DFT results

Compound, Symmetry, Theory, Result
tetragonal CuBO2, I-42d, DFT-HSE06, unit-cell volume 128.5 Å³; number of atoms in the cell 16; volume per atom 8.029 Å³
Cu9Sc5Se12, P2, r2SCAN+rVV10, unit cell volume 1002 Å³; number of formula units Z 2
rhombohedral CaHgO2 (calcium mercury oxide), R-3m, DFT-PBEsol, unit-cell volume (hexagonal axes) 204.2 Å³; number of atoms in the cell 12; volume per atom 17.01 Å³
tetragonal BaFe2PbO6 (barium iron lead oxide), P4/mmm, MACE-MPA-0 (machine-learned potential), unit cell volume 127.5 Å³; number of formula units Z 1; volume per atom 12.75 Å³